Calculated properties

According to r²SCAN, tetragonal LaRh₄Ir₂ (I4/mmm, tetragonal) has a plasma frequency of 4.75 eV, a rms Fermi velocity of 3.32 ×10⁵ m/s, a resistivity times mean free path of 8.27 ×10⁻¹⁶ Ω m², a lowest plasma frequency of 4.23 eV, a highest plasma frequency of 5.66 eV and a resistivity times mean free path along best axis of 6.14 ×10⁻¹⁶ Ω m². According to r²SCAN, Sc3MgHf2 (P4/mmm) has a plasma frequency of 2.93 eV, a rms Fermi velocity of 2.73 ×10⁵ m/s, a resistivity times mean free path of 17.4 ×10⁻¹⁶ Ω m², a lowest plasma frequency of 1.72 eV, a highest plasma frequency of 3.37 eV and a resistivity times mean free path along best axis of 13.3 ×10⁻¹⁶ Ω m². According to r²SCAN, monoclinic TaNbWMo₃ (P2₁/m, monoclinic) has a plasma frequency of 6.49 eV, a rms Fermi velocity of 7.50 ×10⁵ m/s, a resistivity times mean free path of 9.38 ×10⁻¹⁶ Ω m², a lowest plasma frequency of 6.17 eV, a highest plasma frequency of 6.97 eV and a resistivity times mean free path along best axis of 8.24 ×10⁻¹⁶ Ω m². At the r²SCAN level, tetragonal Ti₂PtIn (P4/mmm, tetragonal) shows a plasma frequency of 4.42 eV, a rms Fermi velocity of 4.78 ×10⁵ m/s, a resistivity times mean free path of 12.4 ×10⁻¹⁶ Ω m², a lowest plasma frequency of 3.41 eV, a highest plasma frequency of 4.85 eV and a resistivity times mean free path along best axis of 10.4 ×10⁻¹⁶ Ω m².